First-principles data

Task: estimate the r2SCAN+rVV10 result for MgZr3 (space group Pm-3m).
Answer: unit-cell volume (Z = 1) 89.00 Å³ and volume per atom 22.25 Å³